Simulation summary

[r²SCAN] orthorhombic Ag3 Au3 Zn2 in Cmcm, #63: zz component of the Zn electric-field-gradient tensor in its principal axis system = 4.64 ×10²¹ V/m², asymmetry parameter of the electric field gradient at Zn = 0.57, magnitude of e²qQ/h at the Zn site = 13.7 MHz, highest zero-field quadrupole resonance frequency of the Zn nuclei = 3.89 MHz
[r²SCAN] tetragonal Mo2 Nb1 W5 in I4/mmm, #139: zz component of the Nb electric-field-gradient tensor in its principal axis system = -0.49 ×10²¹ V/m², asymmetry parameter of the electric field gradient at Nb = 0.00, magnitude of e²qQ/h at the Nb site = 3.80 MHz, highest zero-field quadrupole resonance frequency of the Nb nuclei = 0.633 MHz, zz component of the Mo electric-field-gradient tensor in its principal axis system = -2.07 ×10²¹ V/m², asymmetry parameter of the electric field gradient at Mo = 0.25
[r²SCAN] C15 CaNi2: zz component of the Ca electric-field-gradient tensor in its principal axis system = 0.00 ×10²¹ V/m², zz component of the Ni electric-field-gradient tensor in its principal axis system = -2.06 ×10²¹ V/m², asymmetry parameter of the electric field gradient at Ni = 0.00, magnitude of e²qQ/h at the Ni site = 8.08 MHz, highest zero-field quadrupole resonance frequency of the Ni nuclei = 4.04 MHz
[r²SCAN] orthorhombic Al2 Ni5 in Cccm, #66: zz component of the Al electric-field-gradient tensor in its principal axis system = -1.95 ×10²¹ V/m², asymmetry parameter of the electric field gradient at Al = 0.87, magnitude of e²qQ/h at the Al site = 6.91 MHz, highest zero-field quadrupole resonance frequency of the Al nuclei = 1.87 MHz
[r²SCAN+rVV10] trigonal Ag1 Cs1 I8 In2 in P-3, #147: zz component of the Cs electric-field-gradient tensor in its principal axis system = 0.102 ×10²¹ V/m², asymmetry parameter of the electric field gradient at Cs = 0.00, magnitude of e²qQ/h at the Cs site = 0.0085 MHz, highest zero-field quadrupole resonance frequency of the Cs nuclei = 0.0018 MHz, zz component of the Ag electric-field-gradient tensor in its principal axis system = -0.70 ×10²¹ V/m², asymmetry parameter of the electric field gradient at Ag = 0.00
[r²SCAN+rVV10] tetragonal Ba4 Bi1 P1 in P4/mmm, #123: zz component of the Ba electric-field-gradient tensor in its principal axis system = 1.38 ×10²¹ V/m², asymmetry parameter of the electric field gradient at Ba = 0.70, magnitude of e²qQ/h at the Ba site = 7.89 MHz, highest zero-field quadrupole resonance frequency of the Ba nuclei = 4.26 MHz, zz component of the Bi electric-field-gradient tensor in its principal axis system = -1.96 ×10²¹ V/m², asymmetry parameter of the electric field gradient at Bi = 0.00
[r²SCAN] HfSnSi2O7 in C2: zz component of the Hf electric-field-gradient tensor in its principal axis system = -17.5 ×10²¹ V/m², asymmetry parameter of the electric field gradient at Hf = 0.47, magnitude of e²qQ/h at the Hf site = 1425 MHz, highest zero-field quadrupole resonance frequency of the Hf nuclei = 298 MHz, zz component of the Sn electric-field-gradient tensor in its principal axis system = 14.9 ×10²¹ V/m², asymmetry parameter of the electric field gradient at Sn = 0.53
[r²SCAN] rhombohedral La1 P2 Rh1 in R-3m, #166: zz component of the La electric-field-gradient tensor in its principal axis system = 5.00 ×10²¹ V/m², asymmetry parameter of the electric field gradient at La = 0.00, magnitude of e²qQ/h at the La site = 24.9 MHz, highest zero-field quadrupole resonance frequency of the La nuclei = 5.34 MHz, zz component of the Rh electric-field-gradient tensor in its principal axis system = -0.86 ×10²¹ V/m², asymmetry parameter of the electric field gradient at Rh = 0.00
[r²SCAN+rVV10] triclinic C12H10CdN6O3 in P-1, #2: zz component of the Cd electric-field-gradient tensor in its principal axis system = -4.58 ×10²¹ V/m², asymmetry parameter of the electric field gradient at Cd = 0.37
[r²SCAN] orthorhombic Al1 Cu2 Se2 Te1 in Cmc2_1, #36: zz component of the Cu electric-field-gradient tensor in its principal axis system = -1.27 ×10²¹ V/m², asymmetry parameter of the electric field gradient at Cu = 0.24, magnitude of e²qQ/h at the Cu site = 6.73 MHz, highest zero-field quadrupole resonance frequency of the Cu nuclei = 3.40 MHz, zz component of the Al electric-field-gradient tensor in its principal axis system = -1.19 ×10²¹ V/m², asymmetry parameter of the electric field gradient at Al = 0.71
[r²SCAN+rVV10] monoclinic Pb2 Te3 in C2/c, #15: zz component of the Pb electric-field-gradient tensor in its principal axis system = 11.3 ×10²¹ V/m², asymmetry parameter of the electric field gradient at Pb = 0.58
[r²SCAN] monoclinic K3 S6 Sc2 Tm1 in C2/m, #12: zz component of the Sc electric-field-gradient tensor in its principal axis system = 0.50 ×10²¹ V/m², asymmetry parameter of the electric field gradient at Sc = 0.02, magnitude of e²qQ/h at the Sc site = 2.68 MHz, highest zero-field quadrupole resonance frequency of the Sc nuclei = 0.574 MHz
[r²SCAN+rVV10] La2SiCl2 in P-3m1: zz component of the Cl electric-field-gradient tensor in its principal axis system = -0.79 ×10²¹ V/m², asymmetry parameter of the electric field gradient at Cl = 0.00, magnitude of e²qQ/h at the Cl site = 1.57 MHz, highest zero-field quadrupole resonance frequency of the Cl nuclei = 0.784 MHz
[r²SCAN] monoclinic C2 Ga3 N1 Zr6 in C2/m, #12: zz component of the C electric-field-gradient tensor in its principal axis system = -0.09 ×10²¹ V/m², asymmetry parameter of the electric field gradient at C = 0.17, zz component of the N electric-field-gradient tensor in its principal axis system = -0.15 ×10²¹ V/m², asymmetry parameter of the electric field gradient at N = 0.14, magnitude of e²qQ/h at the N site = 0.074 MHz, highest zero-field quadrupole resonance frequency of the N nuclei = 0.058 MHz
[r²SCAN] orthorhombic Fe1 Sc8 Sn2 in Immm, #71: zz component of the Fe electric-field-gradient tensor in its principal axis system = 3.66 ×10²¹ V/m², asymmetry parameter of the electric field gradient at Fe = 0.66, zz component of the Sn electric-field-gradient tensor in its principal axis system = -3.75 ×10²¹ V/m², asymmetry parameter of the electric field gradient at Sn = 0.31
[r²SCAN] Nb6IrSn in Pm-3: zz component of the Nb electric-field-gradient tensor in its principal axis system = -7.66 ×10²¹ V/m², asymmetry parameter of the electric field gradient at Nb = 0.53, magnitude of e²qQ/h at the Nb site = 59.2 MHz, highest zero-field quadrupole resonance frequency of the Nb nuclei = 9.65 MHz, zz component of the Ir electric-field-gradient tensor in its principal axis system = 0.00 ×10²¹ V/m², zz component of the Sn electric-field-gradient tensor in its principal axis system = 0.00 ×10²¹ V/m²